DFT results

| Formula | Space group | Case | measured | Method | Remark | Result |
|---|---|---|---|---|---|---|
| Ta5Si3/AlN(0001) metal-semiconductor junction | - | - | - | r2SCAN with HSE06 band edges | this method failed its lab check | electron barrier 2.56 eV; hole barrier 3.05 eV |
| Ba7Sr | Fm-3m | - | - | DFT-r2SCAN | - | log moment slope with log volume 0.54; hydrostatic bulk modulus 8.4 GPa |
| potassium iodate (KIO3) | R3c | - | KIO3 (monoclinic): refractive index = 1.7 (single crystal, at 589 nm, least principal value) | DFT-r2SCAN | - | electronic permittivity 3.29; ionic permittivity 5.96; refractive index 1.81; birefringence 0.138; reflectance below the gap 0.084; electronic polarisability 9.19 Å³ per formula unit |
| GeTi3C3Sn | Amm2 | - | - | DFT-HSE06 | - | volume 16.0 Å³ per atom |
| Ruddlesden–Popper Ba3Sn2O7 | - | missing tin atom (V_Sn) | - | r2SCAN with HSE06 band edges | - | unpaired electrons (charge -4) 0.00 |
| Sr2ZnGe2O7 | P-421m | holes | - | HSE06 with spin–orbit coupling | The holes are so heavy that they may hop rather than move in bands, which the calculation assumes | Seebeck coefficient at 600 K (doping 1e+18 per cm³) 828 μV/K; Seebeck coefficient at 600 K (doping 1e+19 per cm³) 630 μV/K; Seebeck coefficient at 600 K (doping 1e+20 per cm³) 432 μV/K; Seebeck coefficient at 600 K (doping 1e+21 per cm³) 236 μV/K |
| Al3Sc(111) on SrF2(111) | - | - | - | r2SCAN+rVV10 with HSE06 band edges | - | electron barrier 2.35 eV |
| scandium cobalt germanide (Sc4Co7Ge6) | Im-3m | - | - | DFT-r2SCAN | - | largest spin moment within a sphere 0.88 μB; best other order less best altermagnet -38 meV per magnetic atom |